Computed values

tetragonal ThPbSi<sub>2</sub>O<sub>8</sub> (I-4m2) | r2SCAN+rVV10 | total magnetic moment: 0.00 μB per formula unit
cubic FeMnK<sub>2</sub>C<sub>6</sub>N<sub>6</sub> (Fm-3m) | mBEEF (remark: another spin order may be lower) | net moment per formula unit: 5.00 μB
hexagonal VCsF<sub>3</sub> (P6<sub>3</sub>/mmc) | HSE | magnetic moment: 0.00 μB/formula unit
TiTaNi (Fddd) | r²SCAN | total spin moment: 0.21 μB/formula unit
rhombohedral NaGe<sub>2</sub>As<sub>2</sub> (R-3m) | r2SCAN+rVV10 | total magnetic moment: 0.00 μB/formula unit
tetragonal AgNi<sub>5</sub> (P4/mmm) | GGA-PBEsol (remark: another spin order may be lower) | net moment: 2.85 μB per formula unit
monoclinic Pd<sub>4</sub>Sr<sub>4</sub>O<sub>11</sub> (Pm) | r²SCAN | magnetic moment: 0.00 μB per formula unit
La3Ni (Pnma) | r²SCAN (remark: the magnetic order is undecided) | net magnetic moment: 0.38 μB per formula unit
monoclinic BeB<sub>11</sub>C<sub>3</sub> (Cm) | r²SCAN | total spin moment: 0.00 μB/formula unit
inverse spinel Ga<sub>2</sub>CoO<sub>4</sub> (Imma) | optB86b-vdW (remark: in its own antiferromagnetic order) | net magnetic moment: 0.00 μB per formula unit
rhombohedral NbGaPb<sub>2</sub>O<sub>6</sub> (R3m) | r²SCAN | total spin moment: 0.00 μB per formula unit
monoclinic PuCuCsCl<sub>6</sub> (C2) | r2SCAN+U+rVV10 | magnetic moment: 4.00 μB/formula unit
Cs2NaYCl6 (Fm-3m) | r2SCAN+rVV10 | net moment per formula unit: 0.00 μB
Pt3Ga2Si4 (C2/m) | r²SCAN | net moment: 0.00 μB/formula unit
orthorhombic MnCoLa<sub>2</sub>O<sub>6</sub> (Pmma) | r²SCAN | net moment: 6.0 μB/formula unit
tetragonal Co<sub>3</sub>Cr (I4/mmm) | WC (remark: doubtful: the run may have ended in a false, metastable or unconverged electronic or spin state) | magnetic moment: 0.00 μB/formula unit